First-principles data

Sc5Cr (Cmmm) by DFT-PBEsol (remark: not the ground state) → conventional cell volume 258.4 Å³, number of atoms in the cell 12
Li6S2Se (I4/mmm) by DFT (r2SCAN) → conventional cell volume (18 atoms) 291.1 Å³, volume per atom 16.17 Å³
ordered Al0.5In0.5GaO3 (Cm) by DFT-PBE → conventional cell volume (20 atoms) 231.1 Å³
Li4SrP2 (R-3m) by HSE06+D3 → conventional cell volume (hexagonal axes, 21 atoms) 341.7 Å³